Computed values

We ran DFT-r2SCAN on GdAmV2O8 (#119) and found that its average Bader volume of Gd is 14.0 Å3, its average Bader volume of Am is 16.6 Å3, its average Bader volume of V is 7.5 Å3 and its average Bader volume of O is 15.3 Å3. We ran DFT-r2SCAN on V2O3(SO4)2 (#14) and found that its average Bader volume of V is 6.7 Å3, its average Bader volume of S is 3.4 Å3 and its average Bader volume of O is 15.1 Å3. When KNaMoO2F4 (#129) is calculated with DFT-r2SCAN, the average Bader volume of K is 18.3 Å3, the average Bader volume of Na is 8.4 Å3, the average Bader volume of Mo is 8.4 Å3, the average Bader volume of O is 17.9 Å3 and the average Bader volume of F is 15.6 Å3. We ran DFT-r2SCAN on Mg2Ag3Au2 (#12) and found that its average Bader volume of Mg is 5.9 Å3, its average Bader volume of Ag is 19.6 Å3 and its average Bader volume of Au is 25.8 Å3. When Zr2Cu4Zn5 (Fmmm) is calculated with DFT-r2SCAN, the average Bader volume of Zr is 15.8 Å3, the average Bader volume of Cu is 15.3 Å3 and the average Bader volume of Zn is 14.9 Å3. We ran r²SCAN+rVV10 on ordered AgTe0.5S0.5 (#8) and found that its average Bader volume of Ag is 20.6 Å3, its average Bader volume of Te is 29.1 Å3 and its average Bader volume of S is 22.9 Å3. When C15H15Cl2N3O4 (#2) is calculated with r²SCAN+rVV10, the average Bader volume of C is 8.5 Å3, the average Bader volume of H is 6.4 Å3, the average Bader volume of O is 14.6 Å3, the average Bader volume of N is 14.5 Å3 and the average Bader volume of Cl is 30.1 Å3. We ran DFT-r2SCAN on GdTa3O9 (#12) and found that its average Bader volume of Gd is 14.3 Å3, its average Bader volume of Ta is 8.9 Å3 and its average Bader volume of O is 12.4 Å3.